First-principles data

At the r2SCAN level, HfP2 in I4/mcm shows a mean Bader atomic volume of hafnium of 12.7 Å3 and a mean Bader atomic volume of phosphorus of 19.2 Å3.